trigonal CdZn2Sb2 (No. 164) by hybrid DFT (HSE06) (remark: doubtful: it includes the strain energy of another functional's geometry) -> E_form -0.04 eV/atom
Cu6TaNbSe8 (F-43m), Se vacancy, site 16e at 0.62 0.62 0.62, in the growth that favours it most by r2SCAN with HSE06 band edges -> formation energy E_f of the defect with charge +2 for a Fermi level at the top of the valence band 2.59 eV, formation energy E_f of the defect with charge +1 for a Fermi level at the top of the valence band 2.20 eV, formation energy E_f of the defect with charge 0 for a Fermi level at the top of the valence band 3.13 eV, formation energy E_f of the defect with charge -1 for a Fermi level at the top of the valence band 5.16 eV, formation energy E_f of the defect with charge -2 for a Fermi level at the top of the valence band 7.91 eV
trigonal Ta4V6PbSi (No. 164) by DFT (LDA) (remark: doubtful: it includes the strain energy of another functional's geometry) -> E_form -0.09 eV/atom
monoclinic GaCl2I (No. 12), under an applied pressure of 1.5 GPa by HSE06+D3 -> lowest ω_opt(Γ) (< 0 if imaginary) 33.60 cm-1
monoclinic Cd3PtO2(BO3)2 (No. 12) by DFT (r2SCAN) -> number of electrons in occupied 4d states per Cd atom 9.9, mean energy of the filled cadmium 4d states measured from the valence band edge -6.48 eV, number of electrons in occupied 5d states per Pt atom 7.7, mean energy of the filled platinum 5d states measured from the valence band edge -3.34 eV, number of electrons in occupied 2p states per B atom 1.0, mean energy of the filled boron 2p states measured from the valence band edge -4.65 eV
tetragonal LaZnAl2Sn (No. 107) by DFT (r2SCAN) -> crystallographic density D_x 5.691 g/cm³, ⟨d_NN⟩ 2.726 Å, lattice parameter along the a axis 4.396 Å, unit cell dimension c 11.38 Å, mean distance between the tin site and the 5 closest atoms 2.785 Å
Nb2Te (C2/m), (001) surface by DFT (r2SCAN) -> vacuum work function 3.66 eV
orthorhombic Cu6AlSn (No. 25) by DFT (r2SCAN) -> interband imaginary permittivity ε″ at 0.5 eV 66, interband imaginary permittivity ε″ at 0.75 eV 21, interband imaginary permittivity ε″ at 1 eV 8.8, interband imaginary permittivity ε″ at 1.25 eV 4.9, interband imaginary permittivity ε″ at 1.5 eV 3.4, interband imaginary permittivity ε″ at 2 eV 3.4
rhombohedral CaPdH6 (No. 166) by HLE17 -> effective mass of electrons 0.38 m_e
monoclinic Ag2BiCl5 (No. 15) by r2SCAN shifted to the HSE06 gap + spin-orbit coupling -> long-wavelength index of refraction 2.16, electronic dielectric constant 4.65, real refractive index (589 nm) 2.32, Δn(λ → ∞) 0.077, birefringence at 589 nm 0.098, threshold energy for direct absorption of 1 per micrometer 2.61 eV
ZrTiMoPt (F-43m) by DFT (r2SCAN) -> compression modulus 188 GPa
monoclinic Gd(NO3)(OH)2 (No. 4), (100) surface plane, terminated by 2 O over H by r2SCAN+rVV10 -> local magnetic moment of the topmost Gd atoms 6.87 μB
orthorhombic SrAg5Ga7 (No. 44) by DFT (r2SCAN) -> calculated energy band gap 0.00 eV
bismuth oxyfluoride (001)/ε-GaSe(0001) junction by r2SCAN+rVV10 with HSE06 band edges -> E_v(BiOF) - E_v(GaSe) -1.96 eV, E_c(BiOF) - E_c(GaSe) 0.462 eV
tetragonal NbSbO5 (No. 129) by HSE06+BSE -> lowest direct exciton binding energy 0.541 eV, n(589 nm) with excitonic effects 2.128
hexagonal ZrPtGa (No. 194), -0.75% axial strain in the [11-20] direction by DFT (r2SCAN) -> lowest ω_opt(Γ) (< 0 if imaginary) 37.50 cm-1
α-SrSiO3 (C2/c), Li on Sr's site, site 8f at 0.09 0.24 0.5 by r2SCAN with HSE06 band edges (remark: further charges may be stable) -> (0/1-) defect level above the top of the valence band 1.91 eV, (0/1-) defect level below the bottom of the conduction band 4.51 eV
orthorhombic V3O2F5 (No. 71), calculated at 300 K by r2SCAN+U -> median v_g (heat carriers, lowest-κ direction) 2.2 km s⁻¹, median heat-carrier lifetime in the least thermally conductive direction 38 ps
tetragonal Zr4CoZn3 (No. 123) by DFT (r2SCAN) -> max. atomic-sphere spin moment m_s 1.64 μB
cubic Ta2WRu (No. 225) by AM05 -> electronic DOS in a window of about ±0.2 eV centered on the Fermi energy 0.409 states/eV per atom, mean Fermi speed 3.794 10⁵ m/s
amorphous Sb29Ge20Te44Se7 by r2SCAN+rVV10 (remark: a learned potential made the glass; its conductivities tend to be high) -> Cahill minimum lattice thermal conductivity at 300 K 0.27 W/(m·K), glass-limit thermal conductivity from Cahill's formula for T ≫ Θ_D 0.27 W/(m·K), longitudinal sound speed c_L 2.41 km s⁻¹, transverse acoustic velocity 1.29 km s⁻¹
orthorhombic CaAu3Sb2 (No. 71) by DFT (r2SCAN) -> E_form -0.40 eV/atom
cubic Rb2UBr6 (No. 225) by TM -> largest single-site spin moment (m_max) 2.112 μB
β-(AlxGa1−x)2O3 (x = 0.375)/β-(AlxGa1−x)2O3 (x = 0.625) interface grown on β-Al0.75Ga1.25O3(−201) by a dielectric-dependent hybrid + spin-orbit coupling -> E_c(β-Al1.25Ga0.75O3) - E_c(β-Al0.75Ga1.25O3) 0.477 eV, calculated band gap E_g of β-Al0.75Ga1.25O3 5.946 eV, calculated band gap E_g of β-Al1.25Ga0.75O3 6.578 eV